Simulation summary

ThCu<sub>2</sub>Zn<sub>3</sub> (10-10) (#191) by RPBE => DFT-RPBE adsorption energy E<sub>ads</sub> of N -2.09 eV